When a tetragonal Bi₂O₂Se(112)/tetragonal Ag₄SiO₄(111) junction is calculated with r²SCAN+rVV10, the work of separation is 1.03 J/m2, the shortest nearest-neighbour distance across the interface is 2.19 angstrom and the potential step due to the interface dipole is -1.01 eV.
We ran r2SCAN on Sc₄AuN₃ in #194 and found that its saturation magnetization is 0.082 T and its spin polarization P at the Fermi energy is -34 %.